First-principles data

crystal	space group	case	functional	result
AsNaNiO4	R-3, No. 148	-	r²SCAN+U	average electron effective mass 0.46 m_0
C3Hf2S3Zr4	C2/c, No. 15	-	r²SCAN	electronic DOS at the Fermi energy 0.16 per eV per atom
Al2BInP4	P3m1, No. 156	-	r²SCAN	wavenumber of the lowest-lying optical phonon at the Brillouin zone centre (negative if imaginary) 59.78 cm⁻¹
Mg2N2Sr	P-3m1, No. 164	N_i	r²SCAN with HSE06 band edges	(0/−1) CTL above the VBM 1.82 eV; (0/−1) CTL below the CBM 1.09 eV
BrH3Sr2	P-3m1, No. 164	-	r²SCAN	magnitude of CQ(Br) 19.0 MHz; highest pure quadrupole resonance frequency of bromine 9.48 MHz
BCoNi2O5 ludwigite	-	-	r²SCAN+U	Co local moment 0.08 μ_B
BaCu2S4Si	I222, No. 23	-	r²SCAN	energy separation between the two highest valence bands 1.19 eV
Cu4LaY	Immm, No. 71	-	r²SCAN	average Bader volume per La atom 22.0 Å3; average Bader volume per Y atom 16.4 Å3; average Bader volume per Cu atom 19.5 Å3